Simulation summary

vdW-DF-cx predicts that BaCaSnS4 (space group I-4) has a cell volume (Z = 2) of 388.6 Å³ and a volume per atom of 27.76 Å³.

DFT-r2SCAN gives Co3Sb4O6F6 (space group I-43m) a volume of the unit cell of 547.2 Å³, a number of atoms in the cell of 38 and a volume per atom of 14.40 Å³.

AM05 predicts that hcp Hf (space group P6_3/mmc) has a unit cell volume (2 atoms) of 43.20 Å³ and a volume per atom of 21.60 Å³.

DFT-r2SCAN gives ThCr2Si2-type SrCo2Si2 a unit-cell volume of 165.4 Å³ and a number of formula units Z of 2.

AM05 predicts that SrMgSnSe4 (space group Fdd2) has a volume of the conventional unit cell of 6436 Å³ and a number of formula units Z of 32.

DFT-PBEsol predicts that ZrPdSn (space group P63mc) has a conventional cell volume of 117.8 Å³ and a number of formula units Z of 2.

GFN1-xTB (tight binding) gives CSi3 (space group P3m1) a unit cell volume of 65.13 Å³ and a number of formula units Z of 1.

r2SCAN+rVV10 predicts that LiPaICl4 (space group C2/m) has a unit-cell volume (Z = 4) of 823.8 Å³ and a volume per atom of 29.42 Å³.

EAM (force field) gives Ag7Cu (space group C2/m) a unit-cell volume of 265.1 Å³, a number of atoms in the cell of 16 and a volume per atom of 16.57 Å³.

DFT-HSE06 gives Al8C2S7O (space group Cm) a volume of the conventional unit cell (36 atoms) of 668.9 Å³.

DFT-r2SCAN gives Pb2SbTe (space group P4/nmm) a volume of the conventional unit cell (Z = 2) of 266.7 Å³ and a volume per atom of 33.34 Å³.

rev-vdW-DF2 gives Cd2HgSeTe2 (space group Imm2) a cell volume (Z = 2) of 410.5 Å³.

DFT-PBE gives Er2MgGe2 (space group P4/mbm) a cell volume V of 219.2 Å³, a number of atoms in the cell of 10 and a volume per atom of 21.92 Å³.

r2SCANh predicts that ZnTe (space group P6_422) has a conventional cell volume of 154.7 Å³, a number of atoms in the cell of 6 and a volume per atom of 25.79 Å³.

DFT-PBEsol gives Ga4B2N3Sb3 (space group Cm) a cell volume of 392.6 Å³ and a number of formula units Z of 2.

DFT-PBEsol gives Pb4MgS3Se2 (space group I4mm) a unit cell volume of 508.1 Å³ and a number of formula units Z of 2.

MACE-MPA-0 (machine-learned potential) predicts that Zr5C2N3 (space group R-3m) has a cell volume V (hexagonal axes) of 378.6 Å³ and a number of atoms in the cell of 30.

r2SCANh gives Sr2MgZn(CN2)4 (space group Pban) a unit-cell volume of 415.7 Å³ and a number of formula units Z of 2.

r2SCAN+rVV10 predicts that ordered HgSe0.8S0.2 (space group R3m) has a unit cell volume (hexagonal axes) of 849.0 Å³ and a number of atoms in the cell of 30.

r2SCANh predicts that LaWN3 (space group Pna2_1) has a unit-cell volume of 258.0 Å³ and a number of formula units Z of 4.

MS1 predicts that TiNbCr4 (space group F-43m) has a unit cell volume of 318.9 Å³ and a number of atoms in the cell of 24.

MACE-MPA-0 (machine-learned potential) predicts that PdAg4Sn (space group C2/m) has a conventional cell volume of 219.1 Å³ and a number of atoms in the cell of 12.

r2SCAN+rVV10 gives In36OsTe17Se18 (space group Cm) a volume of the conventional unit cell of 4571 Å³ and a number of atoms in the cell of 144.

PET-MAD-S 1.6 (machine-learned potential) predicts that Pt4AgCu5 (space group P4/mmm) has a unit cell volume (Z = 1) of 136.9 Å³.

DFT-r2SCAN predicts that HfTiCSb (space group P-6m2) has a volume of the unit cell (Z = 2) of 129.1 Å³ and a volume per atom of 16.14 Å³.

DFT-PBEsol predicts that SiGe (space group P3m1) has a cell volume V of 214.3 Å³ and a number of formula units Z of 5.

MACE-MPA-0 (machine-learned potential) predicts that Cs2Se3 (space group Cmc2_1) has a cell volume (Z = 4) of 828.9 Å³.

PET-OMat-S (machine-learned potential) predicts that AlB2 (space group P6/mmm) has a unit cell volume (Z = 1) of 25.67 Å³.

PET-OMat-S (machine-learned potential) gives CoIrAl2 (space group Fm-3m) a cell volume V of 204.3 Å³ and a number of formula units Z of 4.

DFT-PBEsol gives SrCaAgBi (space group F-43m) a cell volume V of 463.0 Å³ and a number of atoms in the cell of 16.

SevenNet-0 (machine-learned potential) gives rocksalt InSb (space group Fm-3m) a cell volume (Z = 4) of 230.8 Å³.

DFT-r2SCAN predicts that NaLiTa2O6 (space group R3) has a volume of the unit cell (hexagonal axes) of 338.6 Å³ and a number of formula units Z of 3.